With HSE12s, we obtain for FeNb4Ta in C2/m (remark: another spin order may be lower) a net moment per formula unit of 1.16 μB.
Calculations on Co2LaCaGe4 in Amm2 with r2SCAN yield a net moment per formula unit of 0.00 μB.
With mBEEF, we obtain for FeMnCs2C6N6 in Fm-3m a net moment per formula unit of 5.00 μB.
Calculations on PuURa2O6 in Fm-3m with r2SCAN+U yield a net moment per formula unit of 0.00 μB.
With r2SCAN, we obtain for YGeAs in P3m1 a net moment per formula unit of 0.00 μB.
Calculations on 12H-SiAlON (Al5SiO2N5) in P63mc with r2SCAN yield a net moment per formula unit of 0.00 μB.
With r2SCAN, we obtain for ScSbO4 in Cmmm a net moment per formula unit of 0.00 μB.
Calculations on Co3PtCu4 in P2/m with r2SCAN (remark: another spin order may be lower) yield a net moment per formula unit of 5.82 μB.
Calculations on FeNi2O4 in Fd-3m with r2SCAN+U yield a net moment per formula unit of 2.00 μB.
Calculations on In10Pt in P4/mmm with r2SCAN yield a net moment per formula unit of 0.00 μB.
Calculations on YbMgNiH4 in P213 with r2SCAN yield a net moment per formula unit of 0.00 μB.
Calculations on TlYb3C in Pm-3m with r2SCAN yield a net moment per formula unit of 2.09 μB.